First-principles data

DFT-r2SCAN predicts that BaSnMoO6 (P21/m) has a volume of 18 Å³ per atom. MACE-MPA-0 (machine-learned potential) predicts that orthorhombic V2AlGa3Fe6 (Immm) has a volume of 12 Å³ per atom. DFT-r2SCAN gives trigonal Ir2RhO6 (P321) a volume of 10 Å³ per atom. DFT-r2SCAN gives ZrSi2N4 (R-3) a volume of 12 Å³ per atom.